formula  space group  case  theory  remark  result  expt.
hexagonal Rb₆HgS₄  #186  -  r²SCAN+rVV10  -  50 K vibrational entropy 101 J/(mol K); 100 K vibrational entropy 228 J/(mol K); 200 K vibrational entropy 395 J/(mol K); 298 K vibrational entropy 499 J/(mol K); 600 K vibrational entropy 689 J/(mol K); 1000 K vibrational entropy 828 J/(mol K)  -
glassy Ge₃₀S₂₄Se₂₀Te₂₆  -  -  r²SCAN+rVV10  a learned potential made the glass  S_vib(300 K) 4.70 k_B per atom; zero-point energy (ZPE) 30.4 meV per atom  -
tetragonal TiNiAg  #107  -  r2SCAN meta-GGA  -  formation energy relative to the convex hull 115 meV per atom; E_coh 4.22 eV per atom; DOS(E_F) 0.39 per eV per atom; bare electronic specific heat coefficient γ 2.73 mJ/(mol K²); theoretical density 8.19 g/cm3  -
hexagonal HfNbRh₆  #187  -  r2SCAN meta-GGA  -  formation energy relative to the convex hull 41 meV per atom; E_coh 6.33 eV per atom; DOS(E_F) 0.85 per eV per atom; bare electronic specific heat coefficient γ 15.92 mJ/(mol K²); theoretical density 12.5 g/cm3; energy of formation including the spin-orbit interaction -0.647 eV per atom  -
orthorhombic V₆Cr₅Si  #71  -  r2SCAN meta-GGA  -  formation energy relative to the convex hull 71 meV per atom; E_coh 4.28 eV per atom; DOS(E_F) 0.73 per eV per atom; bare electronic specific heat coefficient γ 20.6 mJ/(mol K²); theoretical density 6.53 g/cm3  -
trigonal YMgAu₂Ga₂  #164  -  r2SCAN meta-GGA  -  formation energy relative to the convex hull 7 meV per atom; E_coh 3.74 eV per atom; DOS(E_F) 0.44 per eV per atom; bare electronic specific heat coefficient γ 6.24 mJ/(mol K²); theoretical density 9.30 g/cm3; energy of formation including the spin-orbit interaction -0.706 eV per atom  -
hexagonal V₃AsSe₃  #176  -  r2SCAN meta-GGA  -  formation energy relative to the convex hull 59 meV per atom; E_coh 4.36 eV per atom; DOS(E_F) 0.54 per eV per atom; bare electronic specific heat coefficient γ 8.89 mJ/(mol K²); theoretical density 5.37 g/cm3  -
NbAuB  P-62m  -  PBEsol+DMFT  -  γ 8.082 mJ/(mol K²)  -
Ag2S  P212121  -  PET-OMAD-S (machine-learned potential)  -  lowest optical phonon frequency at Γ (imaginary shown as negative) 40.81 cm⁻¹; orientation-averaged linear thermal expansion coefficient α_L(300 K) 23.22 10⁻⁶/K; Gruneisen gamma at 300 K 2.721; C_p at 300 K 76.08 J/(mol K); absolute entropy at 298.15 K 128.67 J/(mol K)  Ag2S (acanthite, P21/c): linear thermal expansion coefficient = 18.4 10⁻⁶/K (powder, 300 K, average over directions, one third of volume expansion, high-temperature XRD); Ag2S (alpha, orthorhombic, P21/c): heat capacity = 76.53 J/(mol K) (298 K); Ag2S (monoclinic, P21/c): standard entropy = 144 J/(mol K) (298 K)
(100) tetragonal Ir₄Ni surface  #87  6.0 Å thick  PBEsol+DMFT  -  γ 18.495 mJ/(mol K²)  -
orthorhombic LaCuSn₃  #65  -  r2SCAN meta-GGA  -  formation energy relative to the convex hull 14 meV per atom; E_coh 3.99 eV per atom; DOS(E_F) 0.34 per eV per atom; bare electronic specific heat coefficient γ 4.05 mJ/(mol K²); theoretical density 7.31 g/cm3; energy of formation including the spin-orbit interaction -0.469 eV per atom  -
Cs8AuTl6In5  R-3c  element: Au  r²SCAN+rVV10, harmonic, at constant volume  -  harmonic heat capacity C_V at 298 K (r2SCAN) 494 J/(mol K)  -
tetragonal BaLaCuO₂(BO₃)  #100  -  r2SCAN meta-GGA  -  C_V,m at 50 K 36.0 J/(mol K); C_V,m at 100 K 87.3 J/(mol K); C_V,m at 200 K 144.0 J/(mol K); C_V,m at 298 K 171.0 J/(mol K); C_V,m at 600 K 204.3 J/(mol K); C_V,m at 1000 K 216.0 J/(mol K)  -
trigonal ScZr₃C₂  #164  -  r2SCAN meta-GGA  -  formation energy relative to the convex hull 98 meV per atom; E_coh 6.69 eV per atom; DOS(E_F) 0.51 per eV per atom; bare electronic specific heat coefficient γ 7.26 mJ/(mol K²); theoretical density 5.39 g/cm3  -
ZrCoAl4  Pmma  -  r2SCAN meta-GGA  -  formation energy relative to the convex hull 110 meV per atom; E_coh 4.55 eV per atom; DOS(E_F) 0.63 per eV per atom; bare electronic specific heat coefficient γ 8.88 mJ/(mol K²); theoretical density 4.55 g/cm3  -
cubic Sc₁₁Ru₄  #225  -  r2SCAN meta-GGA  -  C_V,m at 50 K 106 J/(mol K); C_V,m at 100 K 236 J/(mol K); C_V,m at 200 K 327 J/(mol K); C_V,m at 298 K 351 J/(mol K); C_V,m at 600 K 369 J/(mol K); C_V,m at 1000 K 372 J/(mol K)  -